Q: What does PET-MAD-S 1.6 (machine-learned potential) give for Sr4Sb2S in I4/mmm?
A: The cell volume V is 516.8 Å³ and the number of formula units Z is 2.

Task: estimate the r2SCAN result for CsV2SbO8 in P21/c.
Answer: cell volume V 789.1 Å³ and number of formula units Z 4

Task: estimate the r2SCAN result for Mg3CdHgSeTe4 in No. 1.
Answer: cell volume V 327.5 Å³, number of atoms in the cell 10 and volume per atom 32.75 Å³

Task: estimate the LDA result for RbSnInBr4Cl2 in No. 5.
Answer: cell volume V 612.9 Å³ and number of formula units Z 2

Q: What does r2SCAN give for Cu3SbS3 in No. 148?
A: The cell volume V (hexagonal axes, 42 atoms) is 835.4 Å³.

Q: What does rigid-ion Morse (force field) give for the strontium zirconium titanium oxide Sr2ZrTiO6 in No. 38 (remark: doubtful)?
A: The cell volume V is 266.3 Å³, the number of formula units Z is 2 and the volume per atom is 13.31 Å³.

Q: What does SevenNet-l3i5 (machine-learned potential) give for Co2Ni2SiGe3 in No. 6?
A: The cell volume V is 104.3 Å³ and the number of atoms in the cell is 8.

Task: estimate the r2SCAN+SOC result for the Sc-Pt-Ni-Ga compound ScPtNiGa in No. 187.
Answer: cell volume V 125.6 Å³ and number of atoms in the cell 8

Task: estimate the SevenNet-l3i5 (machine-learned potential) result for Mo.
Answer: cell volume V 31.90 Å³, number of atoms in the cell 2 and volume per atom 15.95 Å³

Q: What does r2SCAN+rVV10 give for the cesium europium magnesium antimonide Cs2EuMgSb2 in No. 115?
A: The cell volume V (Z = 1) is 242.1 Å³.

Q: What does r2SCAN give for the Ni-Os-Ir compound Ni4OsIr3 in No. 115?
A: The cell volume V is 98.64 Å³ and the number of atoms in the cell is 8.

Task: estimate the r2SCAN result for the Zr-Fe-Ru-Co compound Zr2FeRuCo8 in No. 115.
Answer: cell volume V (12 atoms) 154.0 Å³

Q: What does r2SCAN give for BeCN2 in No. 36?
A: The cell volume V is 213.8 Å³ and the number of atoms in the cell is 32.

Q: What does r2SCAN give for Ba8As3Te3 in No. 146?
A: The cell volume V (hexagonal axes) is 1604 Å³ and the number of atoms in the cell is 42.

Q: What does optB86b-vdW give for the Ta-Os-Ru compound Ta6OsRu in No. 123?
A: The cell volume V (Z = 1) is 134.7 Å³.

Q: What does r2SCAN give for the La-Cr-Sn compound LaCr3Sn in No. 11?
A: The cell volume V is 842.4 Å³, the number of formula units Z is 8 and the volume per atom is 21.06 Å³.

Task: estimate the PBEsol result for anti-CdCl2-type Cs2O.
Answer: cell volume V (hexagonal axes, Z = 3) 304.3 Å³

Q: What does N12 give for the Ta-Mo compound Ta11Mo in No. 65?
A: The cell volume V is 419.4 Å³ and the number of atoms in the cell is 24.

Task: estimate the r2SCAN result for the Sc-Au-Ga-Al compound ScAuGaAl in No. 47.
Answer: cell volume V 68.88 Å³ and number of atoms in the cell 4

Task: estimate the r2SCAN result for tetragonal spinel LiZnNbO4 in P4322.
Answer: cell volume V (28 atoms) 308.3 Å³ and volume per atom 11.01 Å³

Q: What does HISS+SOC give for the barium iridium oxide Ba2IrO4 in No. 139?
A: The cell volume V (Z = 2) is 211.8 Å³ and the volume per atom is 15.13 Å³.

Task: estimate the PBEsol result for the lanthanum aluminum germanide LaAlGe in No. 109.
Answer: cell volume V (12 atoms) 273.6 Å³

Task: estimate the PBEsol result for the magnesium thallium hafnium telluride MgTl2HfTe4 in No. 125.
Answer: cell volume V 503.3 Å³ and number of atoms in the cell 16

Q: What does PBEsol give for In2SiS in No. 166?
A: The cell volume V (hexagonal axes) is 255.8 Å³ and the number of atoms in the cell is 12.